1. Ni7Pt5 (C2/m): DFT (r2SCAN) ρλ along the worst axis 15.7 ×10⁻¹⁶ Ω m², transport spin polarisation 42 %
2. Ca6P3O (Cmc21): r²SCAN+rVV10 ρλ along the worst axis 112 ×10⁻¹⁶ Ω m², transport spin polarisation 57 %
3. La2Pd2Pt4Si (I4/mmm): DFT (r2SCAN) ρλ along the worst axis 25.6 ×10⁻¹⁶ Ω m²
4. Li2TiTaIr2Ga2 (P-4m2): DFT (r2SCAN) ρλ along the worst axis 13.9 ×10⁻¹⁶ Ω m²
5. SrCa6Sn3N2 (Cmmm): DFT (r2SCAN) ρλ along the worst axis 469 ×10⁻¹⁶ Ω m²
6. Fe6GaGe (P-6m2): DFT (r2SCAN) ρλ along the worst axis 14.3 ×10⁻¹⁶ Ω m², transport spin polarisation 65 %
7. Na2Cr2PaS6 (C2/m): DFT (r2SCAN) ρλ along the worst axis 829 ×10⁻¹⁶ Ω m², transport spin polarisation 100 %
8. Sn4BiSb5 (I4/mmm): r²SCAN+rVV10 ρλ along the worst axis 11.8 ×10⁻¹⁶ Ω m²
9. Ba2Pt4CuGe3 (P-4m2): DFT (r2SCAN) ρλ along the worst axis 30.8 ×10⁻¹⁶ Ω m²
10. La3ZrN4 (Cmmm): DFT (r2SCAN) ρλ along the worst axis 23.8 ×10⁻¹⁶ Ω m²
11. Pt6CuZn5 (Immm): DFT (r2SCAN) ρλ along the worst axis 14.5 ×10⁻¹⁶ Ω m²
12. Y2PdIn (P4/mmm): DFT (r2SCAN) ρλ along the worst axis 19.5 ×10⁻¹⁶ Ω m²